Computed values

HSE06 run on Sr4Hf3SnO12 (P-1), V_Sn finished: (4-/0) transition level above the valence band = 1.79 eV, (4-/0) transition level below the conduction band = 4.14 eV
r²SCAN+rVV10 run on ordered Mg0.5Zn0.5Te0.5S0.5 (R3m) finished: maximum directional lattice thermal conductivity at 300 K from the Boltzmann transport equation with r2SCAN = 17.44 W/mK